Compound & Symmetry & System & Functional & Remark & Result \\
\hline
Ba$_{3}$MgNbO$_{9}$Ta & P3m1, no. 156 & 300 K & DFT (r2SCAN) & - & cutoff frequency for 50% of the phonon heat transport 63 cm⁻¹; cutoff frequency for 90% of the phonon heat transport 268 cm⁻¹ \\
As$_{2}$CaCo$_{3}$ & C2/m, no. 12 & - & DFT (r2SCAN) & - & avg. Bader vol. (Ca) 13.4 Å³; avg. Bader vol. (Co) 12.2 Å³; avg. Bader vol. (As) 21.8 Å³ \\
BPSi$_{2}$ & I$\bar{4}$2d, no. 122 & conduction electrons & r2SCAN+SOC & The undoped crystal's own electrons and holes change the coefficient by 10 μV/K or more up to 10¹⁸ per cm³ at 600 K and up to 10¹⁹ at 900 K, and the second set's often at heavier doping and lower temperature too. Those values hang on the gap, and on giving electrons and holes the same relaxation time. r2SCAN usually makes a gap too narrow. HSE06 gives these bands a gap of 0.93 eV & max. power factor/τ (T = 300 K) 9.2 ×10¹⁰ W/(m K² s); max. power factor/τ (T = 600 K) 24 ×10¹⁰ W/(m K² s); max. power factor/τ (T = 900 K) 42 ×10¹⁰ W/(m K² s) \\
ScHfCoNi & F-43m & - & DFT (r2SCAN) & - & bulk modulus 127 GPa \\
GaMnO$_{6}$Te & C2/c, no. 15 & - & r2SCAN+U & without LO-TO splitting & highest phonon wavenumber at q = 0 (without LO–TO splitting) 711 cm⁻¹ \\
BaCaGaPt & Amm2, no. 38 & - & DFT (r2SCAN) & - & orbital-resolved DOS at E$_{F}$ for Ba 5d (eV⁻¹ per Ba atom) 0.55; orbital-resolved DOS at E$_{F}$ for Ca 3d (eV⁻¹ per Ca atom) 0.31; orbital-resolved DOS at E$_{F}$ for Pt 5d (eV⁻¹ per Pt atom) 0.21; orbital-resolved DOS at E$_{F}$ for Ga 4s (eV⁻¹ per Ga atom) 0.032; orbital-resolved DOS at E$_{F}$ for Ga 4p (eV⁻¹ per Ga atom) 0.81 \\
Sr3ZnIrO6 & C2/c & - & DFT (r2SCAN) & - & Curie temperature 25 K; magnetic transition temperature from mean-field theory (MFT) 40 K; asymptotic Curie temperature 40 K; energy span of the magnon dispersion 38 meV; magnon stiffness 81 meV Å²; exchange stiffness constant A$_{ex}$ 0.22 pJ/m \\
InBPAs & Pmm2 & - & LAK & - & calculated E$_{gap}$ 0.18 eV \\